DFT results

| Crystal | Symmetry | System | expt. | Method | Result |
|---|---|---|---|---|---|
| elpasolite K2LiScF6 | Fm-3m | temperature: 300 | - | Boltzmann equation in r2SCAN | orientationally averaged κ_lat at 300 K from r2SCAN 1.9 W m⁻¹ K⁻¹ |
| rhombohedral potassium iodate | - | - | KIO3 (P1): optical gap = 4.02 eV (single crystal, 298 K, optical absorption edge) | hybrid DFT (HSE06) | calculated direct gap Eg^dir 3.63 eV |
| monoclinic zirconium nitride iodide (ZrNI) | C2/c | - | - | derived from perturbation theory for the dielectric response (r2SCAN) | maximum principal value of the zirconium Born effective charge tensor 6.67 e; highest principal index of refraction 2.60 |
| orthorhombic PrPt | Cmcm | - | - | DFT (r2SCAN) | atomic volume 24.6 Å3/atom |
| tetragonal Be4Se5Zn | I-4m2 | - | - | DFT (r2SCAN) | atomic volume 18.2 Å3/atom |
| CuRh3 | Pm-3m | - | - | DFT (PBEsol) | atomic volume 13.1 Å3/atom |
| beta-gallium(III) oxide | - | - | smallest direct gap = 4.9 eV (β, ARPES) | r2SCAN+rVV10 | calculated direct gap Eg^dir 3.07 eV |
| tetragonal Ba2OTl | I4/mcm | - | - | DFT (PBE) | atomic volume 36.3 Å3/atom |
| rhombohedral Ge2MoZr | R-3m | - | - | PET-OMAD-S (machine-learned potential) | atomic volume 17.9 Å3/atom |
| Al2S3 | R-3c | - | - | PET-OMAD-S (machine-learned potential) | VRH shear modulus G 53.22 GPa; Young's modulus E in the Hill approximation 135.5 GPa; C11 176.2 GPa; C12 66.91 GPa; C13 59.05 GPa; C33 174.5 GPa |
| NiPtPd2Si4 | Pm | 1 + 1 superlattice | - | DFT (PBE) | electronic density of states near the Fermi level (within about 0.4 eV) 0.284 states/eV per atom |
| MAX-phase CGeTi2 | - | - | - | DFT (LDA) | E_form -0.92 eV atom⁻¹ |